[DFT (r2SCAN)] calcite-type ScBO3 (R-3c), self-trapped electron: self-trapping energy E_ST = 0.46 eV, energy level below the conduction band minimum = 1.49 eV, structural distortion energy ΔE_dist = 1.03 eV, activation energy for hopping = 0.23 eV
[DFT (r2SCAN)] triclinic Al2 Ba1 O14 P4 (P1̄), self-trapped hole (STH): self-trapping energy E_ST = 0.91 eV, trap level above the valence band edge = 2.40 eV, structural distortion energy ΔE_dist = 1.49 eV